crystal  space group  system  method  remark  result
Ag3Bi3TiSe8  R-3m  -  r2SCAN+rVV10  -  n-type DOS effective mass 8.0 m_e; effective conduction band density of states (300 K) 5.7e+20 per cm³; E<sub>CB2</sub> − E<sub>CB1</sub> 0.01 eV; hole effective mass m<sub>p</sub>* 0.20 m_e; density of states effective mass of holes 0.55 m_e; N<sub>V</sub> (300 K) 1e+19 per cm³
TiNbAs  P4/nmm, tetragonal  -  DFT (r2SCAN)  -  D<sub>calc</sub> 7.252 g/cm3; mean nearest-neighbor separation 2.737 Å; a-axis length 3.409 Å; c-axis length 8.502 Å; average As-site bond length (10 nearest neighbors) 2.798 Å
Cu<sub>2</sub>CdGeSe<sub>2</sub>S<sub>2</sub>  C2, monoclinic  substitutional cobalt impurity at the copper site  r2SCAN with HSE06 band edges  further charges may be stable  no. of unpaired e⁻ (charge +1) 3; no. of unpaired e⁻ (charge 0) 2
NaRh(SO4)2  C2/m  -  r2SCAN+rVV10  -  formation energy from the elements -1.50 eV atom⁻¹